Simulation summary

- Ni3Si0.25Ga0.75 (space group Pm-3m, #221), substitutionally disordered alloy: r2SCAN mean absolute spin magnetic moment within Ni atomic spheres 0.33 μB
- orthorhombic Sn2Pb4Sb2O13 (space group Imm2, #44), 121Sb Mössbauer spectrum: r2SCAN Sb isomer shift relative to InSb 8.32 mm/s, nuclear quadrupole coupling constant of antimony -3.09 mm/s, Vzz(Sb) 7.04 ×10²¹ V/m², quadrupole asymmetry parameter for antimony 0.05
- tetragonal GaMg2AgS4 (space group I-42m, #121), Vac_S, in the growth limit that most favours this defect: r2SCAN with HSE06 band edges formation energy (EF = Eg/2) 2.49 eV
- CdIn2SiO6 (space group R3): MACE-MPA-0 (machine-learned potential) E_form -1.88 eV/atom
- tetragonal Mo2VTi (space group P4/mmm, #123): r2SCAN CIE 1976 lightness 81, color coordinate a* -1, CIE 1976 b* coordinate 2, chroma in the CIE L*a*b* colour space 2
- tetragonal Fe2Pr2O3Se2 (space group I4/mmm, #139): r2SCAN and PBEsol+U highest LO frequency of the IR-active modes 543 1/cm
- trigonal AgAsSeO6 (space group P312, #149): r2SCAN in-plane (ab) hole effective mass 1.9 m₀, hole effective mass along the c axis 1.1 m₀
- a-Al0.7Ga0.3O1.09N0.27/Ge insulator-semiconductor interface: dielectric-dependent PBE0 (remark: a learned potential made the glass; this method failed its lab check) theoretical insulator band gap 4.930 eV
- trigonal VMn2Tl3F9 (space group P-3m1, #164): HSE06 theoretical energy gap 2.22 eV
- CuBi2F8 (space group C2/m): PBEsol lowest q = 0 optical phonon frequency ν_opt (minus sign if imaginary) 63.58 1/cm
- trigonal Sn2InTe3 (space group P-3m1, #164): G0W0 from r2SCAN G0W0 quasiparticle lifetime of electrons 2 eV above the Fermi level 13.4 fs, electron λ_inel (2 eV, G₀W₀) 12.9 nm, electron λ_inel (5 eV, G₀W₀) 2.51 nm, G0W0 hole lifetime at 2 eV 9.8 fs, G0W0 hole inelastic mean free path at 2 eV 7.2 nm
- orthorhombic Pd8Zr2Si (space group Immm, #71): r2SCAN CIE 1976 lightness 77, color coordinate a* -3, CIE 1976 b* coordinate 0.00, chroma in the CIE L*a*b* colour space 3